At the r²SCAN+rVV10 with HSE06 band edges level, R-3m Ba2NF(10-14) on P-3m1 Ce2N2Se(01-11) shows a VBO (Ba2NF − Ce2N2Se) of 0.16 eV and a CBO (Ba2NF − Ce2N2Se) of 0.12 eV.
According to r²SCAN+rVV10 with HSE06 band edges, R-3m RbLaS2(10-14) on I-42d CuInSe2(110) has a VBO (RbLaS2 − CuInSe2) of -0.798 eV and a CBO (RbLaS2 − CuInSe2) of 1.89 eV.
At the r²SCAN+rVV10 with HSE06 band edges level, the Pb2O3(10-1)/ZnCr2O4(110) interface shows a VBO (Pb2O3 − ZnCr2O4) of -0.16 eV and a CBO (Pb2O3 − ZnCr2O4) of -2.43 eV.
At the r²SCAN+rVV10 with HSE06 band edges level, the CdSnAs2(100)/CuInTe2(001) interface, coincidence cell 2 (remark: not checked against measurements) shows a VBO (CdSnAs2 − CuInTe2) of -0.32 eV and a CBO (CdSnAs2 − CuInTe2) of -0.96 eV.
According to r²SCAN+rVV10 with HSE06 band edges, the ScAlN2(010) [wurtzite (10-10)]/CaF2(111) interface has a VBO (ScAlN2 − CaF2) of 5.32 eV and a CBO (ScAlN2 − CaF2) of 0.04 eV.
According to r²SCAN+rVV10 with HSE06 band edges, the BaPdS2(010)/TiO2(101) (P4_2/mnm) interface has a VBO (BaPdS2 − TiO2) of 2.00 eV and a CBO (BaPdS2 − TiO2) of -0.17 eV.
At the r²SCAN+rVV10 with HSE06 band edges level, P4/nmm CaHI(001) on I4/mmm CaO2(001) shows a VBO (CaHI − CaO2) of -0.0468 eV and a CBO (CaHI − CaO2) of -1.24 eV.
According to r²SCAN+rVV10 with HSE06 band edges, the CsH(100)/BaSnO3(100) interface has a VBO (CsH − BaSnO3) of 0.145 eV and a CBO (CsH − BaSnO3) of 0.782 eV.
According to r²SCAN+rVV10 with HSE06 band edges, the Sr2TiO4(001)/BaO2(001) interface has a VBO (Sr2TiO4 − BaO2) of -0.00551 eV and a CBO (Sr2TiO4 − BaO2) of -0.328 eV.
According to r²SCAN+rVV10 with HSE06 band edges, the TlI(001)/SnO2(100) interface has a VBO (TlI − SnO2) of 2.28 eV and a CBO (TlI − SnO2) of 1.68 eV.
According to r²SCAN+rVV10 with HSE06 band edges, the TcP3(100)/6H SiC(10-10) interface has a VBO (TcP3 − SiC) of 0.956 eV and a CBO (TcP3 − SiC) of -1.01 eV.
At the r²SCAN+rVV10 with HSE06 band edges level, the hexagonal MoS2(0001)/SrTiO3(100) interface shows a VBO (MoS2 − SrTiO3) of 1.15 eV and a CBO (MoS2 − SrTiO3) of -0.739 eV.
At the r²SCAN+rVV10 with HSE06 band edges level, the GeS(100)/BaPdS2(010) interface shows a VBO (GeS − BaPdS2) of -0.17 eV and a CBO (GeS − BaPdS2) of 0.32 eV.
According to r²SCAN+rVV10 with HSE06 band edges, the SiC2N4(111)/BaTe3(101) interface has a VBO (SiC2N4 − BaTe3) of -1.18 eV and a CBO (SiC2N4 − BaTe3) of 3.00 eV.
According to r²SCAN+rVV10 with HSE06 band edges, Pa-3 PtAs2(110) on Pmc21 ScAlN2(010) [wurtzite (10-10)] has a VBO (PtAs2 − ScAlN2) of 1.96 eV.
According to r²SCAN+rVV10 with HSE06 band edges, Cmce Bi2TeO6(010) on Pnma CaMnO3(010) has a VBO (Bi2TeO6 − CaMnO3) of 0.54 eV and a CBO (Bi2TeO6 − CaMnO3) of 1.60 eV.